* ZrSi₃C₂Ge₂ in P4̄m2, tetragonal: PET-MAD-S 1.6 (machine-learned potential) (remark: without LO-TO splitting) highest optical phonon frequency at Γ 846 cm⁻¹